Formula & Space group & Theory & Result \\
\hline
Ca-Mn-Ni compound CaMnNi4 & F-43m, No. 216 & r²SCAN & unit cell volume 326.4 Å³; number of atoms in the cell 24; volume per atom 13.60 Å³ \\
ordered Ag2Cd0.5Hg0.5Br4 & Amm2, No. 38 & PET-OMAD-S (machine-learned potential) & unit cell volume 868.0 Å³; number of atoms in the cell 28; volume per atom 31.00 Å³ \\
Ga5AlP6 (gallium aluminum phosphide) & Cm, No. 8 & GFN1-xTB (tight binding) & unit cell volume 535.6 Å³; number of formula units Z 2 \\
HfVWC2 (hafnium vanadium tungsten carbide) & R3m, No. 160 & GGA-PBEsol & unit cell volume (hexagonal axes, 15 atoms) 177.0 Å³ \\
ordered Ba0.5Sr0.5O2 & Pmn21, No. 31 & GGA-PBEsol & unit cell volume (12 atoms) 227.6 Å³ \\
Zr2TiSnS8 (zirconium titanium tin sulfide) & C2/c, No. 15 & PET-OMat-S+D3(BJ) (machine-learned potential) & unit cell volume (48 atoms) 1049 Å³; volume per atom 21.86 Å³ \\
C-type Lu2Si2O7 & - & optB88-vdW & unit cell volume (22 atoms) 279.3 Å³ \\
SrAg3Ga & I4mm & r²SCAN & unit cell volume 226.9 Å³; number of atoms in the cell 10 \\
RbNaO (rubidium sodium oxide) & P4/nmm, No. 129 & SevenNet-l3i5+D3(BJ) (machine-learned potential) & unit cell volume 136.9 Å³; number of atoms in the cell 6; volume per atom 22.81 Å³ \\
AlBr2I & Cmcm & r²SCAN & unit cell volume 523.1 Å³; number of formula units Z 4; volume per atom 32.69 Å³ \\
ordered TiTa0.5Nb0.5N2 & Pmm2, No. 25 & optB88-vdW & unit cell volume (8 atoms) 81.67 Å³ \\
Pd-Sn-Pb compound Pd7SnPb7 & Pm, No. 6 & GGA-PBEsol & unit cell volume (15 atoms) 320.0 Å³ \\
CoNiSi & P63/mmc & r²SCAN & unit cell volume (6 atoms) 64.08 Å³ \\
Ir-Ni-Ag-Pt compound IrNiAg3Pt2 & Cm, No. 8 & SevenNet-l3i5 (machine-learned potential) & unit cell volume 222.6 Å³; number of formula units Z 2; volume per atom 15.90 Å³ \\
AgSbO2 & P21/m, No. 11 & r²SCAN & unit cell volume (Z = 2) 139.1 Å³ \\
Ta-Co-Ir compound TaCo2Ir & I4/mmm, No. 139 & r²SCAN & unit cell volume 106.5 Å³; number of formula units Z 2 \\
Pd3P2O8 & P-1, No. 2 & GGA-PBEsol & unit cell volume (Z = 1) 179.9 Å³ \\
Fe-Co-Ni compound FeCoNi & Imm2, No. 44 & MACE-MPA-0 (machine-learned potential) & unit cell volume (6 atoms) 67.60 Å³; volume per atom 11.27 Å³ \\
Ir-Pt-Ni compound IrPt5Ni3 & P31m, No. 157 & r2SCAN+rVV10 & unit cell volume 124.5 Å³; number of formula units Z 1 \\
ordered Hg0.5Cd0.25Zn0.25Se0.25S0.75 & P21, No. 4 & r2SCAN+rVV10 & unit cell volume (16 atoms) 390.1 Å³; volume per atom 24.38 Å³ \\
Fe-Rh-Ir compound Fe9Rh3Ir4 & Pm-3m, No. 221 & r²SCAN & unit cell volume 213.6 Å³; number of atoms in the cell 16 \\
SrSn2Sb (strontium tin antimonide) & P4/mmm, No. 123 & r2SCAN+rVV10 & unit cell volume 113.3 Å³; number of formula units Z 1 \\
K3In2P3 (potassium indium phosphide) & Cmcm, No. 63 & r2SCAN+rVV10 & unit cell volume (Z = 4) 936.6 Å³ \\
Nb-V-W compound Nb3VW3 & Cm, No. 8 & GGA-PBEsol & unit cell volume (Z = 2) 224.1 Å³ \\